DFT results

Calculations on monoclinic K$_3$Ag$_2$HgF$_9$ in C2/m with r2SCAN yield a unit cell volume (30 atoms) of 497.4 Å³.

With PET-OMat-S (machine-learned potential), we obtain for orthorhombic Ti$_{12}$HfIn$_3$ in Imm2 a unit cell volume of 587.8 Å³, a number of formula units Z of 2 and a volume per atom of 18.37 Å³.

Calculations on monoclinic BiMoO$_4$Cl in C2/m with r2SCAN yield a volume of the unit cell (28 atoms) of 526.7 Å³.

With PBE+U, we obtain for tetragonal Tl$_2$FeF$_4$ in P4$_1$22 a unit cell volume of 565.3 Å³ and a number of formula units Z of 4.

Calculations on RaCu2ThS4 in Cm with r2SCAN yield a unit cell volume of 409.8 Å³ and a number of atoms in the cell of 16.

Calculations on tetragonal Pb$_2$GeS$_2$Se in I4/mmm with PBEsol yield a cell volume of 291.9 Å³, a number of atoms in the cell of 12 and a volume per atom of 24.32 Å³.

With r2SCAN, we obtain for tetragonal MnNi$_6$Al in P4/mmm a unit cell volume of 88.63 Å³ and a number of formula units Z of 1.

With r2SCAN, we obtain for orthorhombic Hf$_2$Mn$_2$Fe$_2$Si$_5$ in Ibam a conventional cell volume (44 atoms) of 598.0 Å³.

Calculations on triclinic Hf$_2$Nb$_5$VS$_{12}$ in P1 with PBEsol yield a unit-cell volume of 400.7 Å³ and a number of atoms in the cell of 20.

With r2SCAN, we obtain for monoclinic B$_5$AlP$_4$As$_2$ in Cm a conventional cell volume of 329.2 Å³ and a number of atoms in the cell of 24.

Calculations on Hf3TiO8 in Cmmm with LDA yield a volume of the conventional unit cell (24 atoms) of 274.9 Å³ and a volume per atom of 11.46 Å³.

With r2SCAN, we obtain for NiAs-type NiBi in P6$_3$/mmc a conventional cell volume of 76.92 Å³ and a number of atoms in the cell of 4.

Calculations on orthorhombic Th$_2$HTe$_3$ in Pnma with r2SCAN yield a volume of the conventional unit cell (24 atoms) of 647.8 Å³.

With r2SCAN, we obtain for rhombohedral AlIn$_2$Ga$_3$PAs$_5$ in R3 a unit cell volume (hexagonal axes) of 868.6 Å³, a number of atoms in the cell of 36 and a volume per atom of 24.13 Å³.

With revPBE+D3, we obtain for B2 ScCu in Pm-3m a volume of the conventional unit cell of 32.16 Å³ and a number of atoms in the cell of 2.

With PBEsol, we obtain for trigonal Pb$_3$Si$_2$GeC$_6$ in P31m a unit cell volume (Z = 1) of 170.6 Å³ and a volume per atom of 14.22 Å³.

Calculations on orthorhombic Sc$_2$Mo in Cmcm with r2SCAN yield a volume of the unit cell of 253.6 Å³ and a number of formula units Z of 4.

Calculations on orthorhombic SnSiO$_4$ in C222$_1$ with RPBE yield a unit cell volume of 409.5 Å³ and a number of formula units Z of 4.

With r2SCAN, we obtain for monoclinic LiInSi$_2$O$_6$ in C2/c a conventional cell volume (40 atoms) of 450.9 Å³.

Calculations on monoclinic BF$_2$ in P2$_1$/c with r2SCAN+D3(BJ) (remark: doubtful: two programs disagree under rVV10) yield a unit cell volume of 154.7 Å³ and a number of atoms in the cell of 12.

With rVV10, we obtain for rhombohedral Tl$_2$Ga$_2$Se$_3$Te in R3m a unit-cell volume (hexagonal axes) of 732.1 Å³, a number of formula units Z of 3 and a volume per atom of 30.51 Å³.

With r2SCAN, we obtain for AuIn2 in Fm-3m a cell volume (12 atoms) of 285.0 Å³.

Calculations on rhombohedral V$_2$MoSi$_5$C$_8$ in R3m with r2SCAN yield a unit cell volume (hexagonal axes, 48 atoms) of 525.6 Å³ and a volume per atom of 10.95 Å³.

With vdW-DF3-opt1, we obtain for trigonal CaLaCu$_2$Pb$_2$ in P$\bar{3}$m1 a unit-cell volume (Z = 1) of 141.5 Å³.